{"formula": "Se10Ti4Zr", "sg": "P-3m1", "case": "at 2 GPa", "xc": "rVV10", "atomic volume [Å³ per atom]": 22.0}
{"formula": "bixbyite-type thulium sesquisulfide", "xc": "DFT (PBE)", "ΔE_f [eV atom⁻¹]": -2.10}